Formula, Space group, Method, Result
rhombohedral GeTe, -, r²SCAN+rVV10, cell volume (hexagonal axes) 163.0 Å³; number of atoms in the cell 6; volume per atom 27.16 Å³
Mg2CuGa3, Pmm2, r²SCAN+rVV10, cell volume (6 atoms) 100.7 Å³